Formula & Symmetry & Functional & Result \\
\hline
ScHf2C3 & P-3m1 & DFT-PBEsol & cell volume (6 atoms) 73.98 Å³ \\
LiCdSeI & R3m & PET-OMat-S (machine-learned potential) & cell volume (hexagonal axes) 375.1 Å³; number of atoms in the cell 12; volume per atom 31.26 Å³ \\